## intermetallic HfCuIn [No. 186]
DFT-HSE06 results
average volume per atom: 19 Å³ per atom